Compound & Space group & Case & Functional & Remark & Result \\
\hline
orthorhombic barium mercury selenide (BaHgSe$_2$) & Pmc2$_1$ & N$_{Se}$ defect, 2b (0.5, 0.02, 0.28) & r²SCAN+rVV10 with HSE06 band edges & - & photoluminescence linewidth at 300 K for recombination of a conduction-band electron with the defect in charge state 0 0.37 eV \\
orthorhombic yttrium fluoride & - & Li$_{i}$ defect & r²SCAN with HSE06 band edges & further charges may be stable & 300 K emission peak width (FWHM) for capture of a VBM hole by the 0 charge state 0.75 eV \\